Calculated properties

## Mg2ZnO3 (P-3m1)
r²SCANh results
formation energy: -2.52 eV/atom

## PtIn6Ga2O8 (Fm-3m), electrons
HSE06+SOC results
highest power factor over relaxation time (300 K): 1.6 ×10¹⁰ W/(m K² s)
highest power factor over relaxation time (600 K): 4.5 ×10¹⁰ W/(m K² s)
highest power factor over relaxation time (900 K): 8.2 ×10¹⁰ W/(m K² s)

## ZrTa2SiC4 (P3m1), (11-20) surface, 5.0 Å film
PET-OMat-S (machine-learned potential) results
surface energy: 1.66 J/m2

## Cu2 S4 V1 (P-42m, tetragonal), (001) biaxial strain, ε = +1.6%
optB88-vdW results
volume: 21.5 Å³/atom

## Pt1 Ta24 W7 (Fm-3m, cubic), dilute-limit Pt incorporation
r2SCAN results
heat of solution of the dopant: -1.88 eV
heat of solution of the dopant at saturation: 0.10 eV
change of volume by one atom of the dopant: -1.9 Å³

## Zr7N8 (P-1)
r2SCAN results
permittivity at 633 nm (ε1): -4.7
permittivity at 633 nm (ε2): 3.9

## Ba2 Cu2 Te5 Th1 (C2/m, monoclinic)
r²SCAN+rVV10 results
mean Bader charge (Ba): 1.40 e
mean Bader charge (Cu): 0.16 e
mean Bader charge (Th): 2.00 e
mean Bader charge (Te): -1.03 e

## Be6 Cu7 (R-3m, rhombohedral)
PBEsol results
logarithmic mean energy of the phonons that couple: 27.6 meV
London penetration depth without defects: 50 nm
coherence length without defects: 904 nm
product of λ and the phonons' mean square energy: 656 meV²

## Ce2 N4 W1 (I4/mmm, tetragonal)
r2SCAN results
states at the Fermi level per eV per atom of its element (Ce 5d): 0.077
states at the Fermi level per eV per atom of its element (Ce 4f): 1.51
states at the Fermi level per eV per atom of its element (W 5d): 0.33
states at the Fermi level per eV per atom of its element (N 2p): 0.068

## F2 Mn3 O4 (Cm, monoclinic)
r²SCAN+U results
electron density of states mass: 4.9 m_e
effective density of conduction states at 300 K: 2.8e+20 per cm³
distance to the next conduction band of its spin: 0.25 eV
hole mass: 6.4 m_e
hole density of states mass: 9.6 m_e
effective density of valence states at 300 K: 7.5e+20 per cm³

## Cu2 Mg1 O2 Se2 Sr2 (I4/mmm, tetragonal)
MACE-MPA-0 (machine-learned potential) results
lowest optical phonon at the zone centre (negative if imaginary): 22.61 cm⁻¹

## Mg2 Sc1 Zr2 (I4/mmm, tetragonal)
r2SCAN results
resistivity times mean free path along worst axis: 85.5 ×10⁻¹⁶ Ω m²